Formula, Space group, Theory, Result
La₂YAlN, P4/mmm, r2SCAN+rVV10, closest Y–N contact distance 2.40 Å; closest La–N contact distance 2.54 Å; closest La–Al contact distance 3.49 Å
VPd4Cu3, P4/mmm, r2SCAN meta-GGA, closest Pd–Cu contact distance 2.62 Å; closest V–Pd contact distance 2.62 Å
YCoIn₄Ga, P4/mmm, r2SCAN meta-GGA, closest Co–In contact distance 2.66 Å; closest Y–Ga contact distance 3.16 Å
La₅MgAg₄, P4/mmm, r2SCAN meta-GGA, closest La–Ag contact distance 3.28 Å; closest La–Mg contact distance 3.43 Å
CeYGa₂Br₂, P3m1, r2SCAN+rVV10, nearest-neighbour Ga–Ga distance 2.49 Å; closest Y–Ga contact distance 2.95 Å; closest Y–Br contact distance 2.96 Å; closest Ce–Ga contact distance 3.01 Å; closest Ce–Br contact distance 3.04 Å
Zr₃Ru₄Ga, P4/mmm, r2SCAN meta-GGA, closest Ru–Ga contact distance 2.69 Å; closest Zr–Ru contact distance 2.76 Å
Ba₂MgPd₄In₃, P4̄m2, r2SCAN meta-GGA, closest Pd–In contact distance 2.71 Å; closest Mg–Pd contact distance 2.74 Å; closest Ba–Pd contact distance 3.49 Å
BaMgGa, Pnma, r2SCAN meta-GGA, closest Mg–Ga contact distance 2.90 Å; closest Ba–Ga contact distance 3.46 Å
Ti₆MoNi₅, Immm, r2SCAN meta-GGA, closest Ti–Ni contact distance 2.52 Å; closest Ti–Mo contact distance 2.63 Å
Ba₃Pb(SO₄)₄, Pm, r2SCAN meta-GGA, closest S–O contact distance 1.46 Å; closest Ba–O contact distance 2.70 Å; closest Pb–O contact distance 2.70 Å
RbMnUTe₅, Pmma, r2SCAN+rVV10, closest Mn–Te contact distance 2.75 Å; nearest-neighbour Te–Te distance 3.05 Å; closest U–Te contact distance 3.06 Å; closest Rb–Te contact distance 3.86 Å
La₂Rh₃AgSb₄, P4̄m2, r2SCAN meta-GGA, closest Rh–Sb contact distance 2.59 Å; closest Ag–Sb contact distance 2.73 Å; closest La–Sb contact distance 3.47 Å